Crystal	Space group	Functional	Cell volume V [Å³]	Number of atoms in the cell	Volume per atom [Å³]
C16H6S6	C2/c, No. 15	HSE06+D3(BJ)	1404	112	12.54